DFT results

| Compound | Space group | Functional | Magnetic moment per atom [Bohr magnetons per atom] |
|---|---|---|---|
| Ir6Pt2B8IBr2 | P-1 | PBEsol | 0.00 |